Computed values

LiRaPo3 [Cmcm] by r2SCAN+rVV10 → net magnetic moment μ 0.00 μ_B/atom
strontium copper oxide SrCu2O3 [Pmmm] by r2SCAN → net magnetic moment μ 0.00 μ_B/atom
BaGa2Br5Cl [P2_12_12_1] by r2SCAN+rVV10 → net magnetic moment μ 0.00 μ_B/atom
SbOCl (antimonyl chloride) [P4/nmm] by r2SCAN+D4 → net magnetic moment μ 0.00 μ_B/atom
Cs3FeO(PO4) [Cc] by r2SCAN+U → net magnetic moment μ 0.00 μ_B/atom
NaMgF3 (sodium magnesium fluoride) [R-3c] by r2SCAN0 → net magnetic moment μ 0.00 μ_B/atom
CsSb4O6Cl [P6/mmm] by HSE06+D3 → net magnetic moment μ 0.00 μ_B/atom
lithium iridium tin carbide Li4Ir3SnC [R3] by r2SCAN → net magnetic moment μ 0.00 μ_B/atom
fergusonite lutetium niobate [C2/c] by r2SCAN → net magnetic moment μ 0.00 μ_B/atom
sodium rhodium sulfide NaRhS2 [R-3m] by r2SCAN → net magnetic moment μ 0.00 μ_B/atom
cubic Laves phase HfMo2 by r2SCAN → net magnetic moment μ 0.00 μ_B/atom
SnP2SeS5 [P1] by HSE06+D3 → net magnetic moment μ 0.00 μ_B/atom
CaHg3 intermetallic [P6_3/mmc] by r2SCAN → net magnetic moment μ 0.00 μ_B/atom
SrGa2AsH2 [P1] by r2SCAN → net magnetic moment μ 0.00 μ_B/atom
cesium copper selenide CsCuSe4 [P2_12_12_1] by r2SCAN → net magnetic moment μ 0.00 μ_B/atom
PbSb2Te4 [R-3m] by r2SCAN+rVV10 → net magnetic moment μ 0.00 μ_B/atom
CsICl [I4/mmm] by r2SCAN+rVV10 → net magnetic moment μ 0.00 μ_B/atom
KMgN [Cmce] by r2SCAN → net magnetic moment μ 0.00 μ_B/atom
potassium silver arsenide K2AgAs [Cmcm] by vdW-DF3-opt2 → net magnetic moment μ 0.00 μ_B/atom
MnCo intermetallic [Pm-3m] by PBE → net magnetic moment μ 2.02 μ_B/atom
Th2N2Se [P-3m1] by r2SCAN → net magnetic moment μ 0.00 μ_B/atom
sodium lithium platinum oxide Na2Li6PtO6 [R-3] by r2SCAN → net magnetic moment μ 0.00 μ_B/atom
palladium thallium bismuth sulfide Pd3TlBiS2 [R-3m] by r2SCAN → net magnetic moment μ 0.00 μ_B/atom
LaNiSiH [P4/nmm] by r2SCAN → net magnetic moment μ 0.00 μ_B/atom